First-principles data

Crystal, Space group, Functional, Result
CuAgIn, Cc, MS0, conventional cell volume 201.6 Å³; number of atoms in the cell 12
orthorhombic K2CaI4, #55, r²SCAN+rVV10, cell volume 586.3 Å³; number of formula units Z 2